## rhombohedral CuCrO₂(112̄0)/hexagonal BeO(101̄0) heterojunction
r2SCAN+rVV10 with HSE06 band edges results
VBM of the film relative to the substrate: 2.97 eV
CBM of the film relative to the substrate: -3.36 eV

## rhombohedral RbLaS₂(0001)/hexagonal MoS₂(0001) heterojunction
r2SCAN+rVV10 with HSE06 band edges results
VBM of the film relative to the substrate: 0.834 eV
CBM of the film relative to the substrate: 2.82 eV

## P41212 TeO2(101) on R-3m AgInO2(01-12)
r2SCAN+rVV10 with HSE06 band edges results
VBM of the film relative to the substrate: -0.880 eV
CBM of the film relative to the substrate: 1.63 eV

## Pm-3m CsCl(100) on F-43m GaAs(100), fit 2
r2SCAN+rVV10 with HSE06 band edges results
VBM of the film relative to the substrate: -3.30 eV
CBM of the film relative to the substrate: 1.99 eV

## tetragonal Sr₃SiO₅(101)/cubic Cs₂PtCl₆(111) heterojunction
r2SCAN+rVV10 with HSE06 band edges results
VBM of the film relative to the substrate: 1.49 eV
CBM of the film relative to the substrate: 3.94 eV

## cubic Na₂S(111)/cubic SrTiO₃(100) heterojunction
r2SCAN+rVV10 with HSE06 band edges results
VBM of the film relative to the substrate: 1.14 eV
CBM of the film relative to the substrate: 1.39 eV

## P-4m2 InGaP2(100) [zincblende (110)] on I-42d ZnSiAs2(110)
r2SCAN+rVV10 with dielectric-dependent hybrid r2SCAN band edges results
remark: not checked against measurements
VBM of the film relative to the substrate: -0.23 eV
CBM of the film relative to the substrate: -0.11 eV

## monoclinic BiVO₄(111̄)/orthorhombic YCuS₂(100) heterojunction
r2SCAN+rVV10 with HSE06 band edges results
VBM of the film relative to the substrate: -2.47 eV
CBM of the film relative to the substrate: -1.98 eV

## tetragonal NdOBr(001)/cubic BaSnO₃(100) heterojunction, fit 2
r2SCAN+rVV10 with HSE06 band edges results
remark: 4f levels left out
VBM of the film relative to the substrate: -1.27 eV
CBM of the film relative to the substrate: 1.65 eV

## cubic ZnGa₂O₄(110)/cubic TiNiSn(110) heterojunction
r2SCAN+rVV10 with HSE06 band edges results
VBM of the film relative to the substrate: -2.90 eV
CBM of the film relative to the substrate: 0.92 eV

## orthorhombic BaI₂(100)/cubic La₂Sn₂O₇(100) heterojunction
r2SCAN+rVV10 with HSE06 band edges results
VBM of the film relative to the substrate: 1.36 eV
CBM of the film relative to the substrate: 0.820 eV

## R3m MoS2(0001) on Pna21 MgSiN2(010)
r2SCAN+rVV10 with HSE06 band edges results
VBM of the film relative to the substrate: 0.804 eV
CBM of the film relative to the substrate: -3.37 eV

## rhombohedral RbYS₂(0001)/cubic Cs₂ZrCl₆(110) heterojunction, fit 2
r2SCAN+rVV10 with HSE06 band edges results
VBM of the film relative to the substrate: 4.23 eV
CBM of the film relative to the substrate: 2.52 eV

## cubic CaF₂(111)/rhombohedral MoS₂(0001) heterojunction
r2SCAN+rVV10 with HSE06 band edges results
VBM of the film relative to the substrate: -4.16 eV
CBM of the film relative to the substrate: 3.92 eV

## Fm-3m MgS(100) on Fm-3m LaN(100)
r2SCAN+rVV10 with HSE06 band edges results
VBM of the film relative to the substrate: -0.753 eV
CBM of the film relative to the substrate: 2.44 eV

## I-42d AgGaS2(101) on I-42d MgSiAs2(101), fit 2
r2SCAN+rVV10 with dielectric-dependent hybrid r2SCAN band edges results
remark: this method missed its lab check
VBM of the film relative to the substrate: -0.43 eV
CBM of the film relative to the substrate: 0.25 eV